1. Al3CuAg2W2 (P4mm): LAK calculated band gap 0.0 eV
2. CuAuCs2Te2 (C2/m), at the lattice parameters of Rb2AuCuTe2: B3LYP calculated band gap 2.7 eV